First-principles data

At the optB86b-vdW level, tetragonal MnNi₂CuN [No. 123] (remark: not the ground state) shows a theoretical Eg of 0.00 eV.
At the hybrid DFT (HSE06) level, monoclinic Ag₂ZnSnTeS₃ [No. 8] shows a theoretical Eg of 0.90 eV.
According to DFT (PBEsol), rhombohedral Sr₂NH [No. 160] has a theoretical Eg of 1.80 eV.
At the hybrid DFT (HSE06) level, monoclinic Ba₂LaNbO₆ [No. 12] shows a theoretical Eg of 4.61 eV.